Computed values

r2SCAN+rVV10 gives a dilute Mn solute in zinc-blende HgSe in F-43m (remark: it replaces Hg) a heat of solution at saturation of 0.15 eV, a change of volume of -9.1 Å³ per solute atom and a solute moment of 4.3 μB.
r2SCAN+rVV10 predicts that an isolated Al solute atom in La<sub>3</sub>HfBi<sub>5</sub> in P6<sub>3</sub>/mcm (remark: it replaces Hf) has a heat of solution at saturation of 1.02 eV and a change of volume of -1.0 Å³ per solute atom.